Computed values

[r²SCAN] Sc2CoPt [P4/mmm]: mean Bader basin volume (Sc) = 10.4 Å³, mean Bader basin volume (Co) = 19.8 Å³, mean Bader basin volume (Pt) = 26.6 Å³